Calculated properties

Formula & Symmetry & Functional & Result \\
\hline
Sr$_{3}$Pd$_{4}$Sb$_{4}$ & Pmmm & r2SCAN+rVV10 & unit cell volume (11 atoms) 276.0 Å³ \\
GeSiO$_{4}$ & I4$_{1}$md & rigid-ion Morse (force field) & unit cell volume 213.5 Å³; number of atoms in the cell 24; volume per atom 8.894 Å³ \\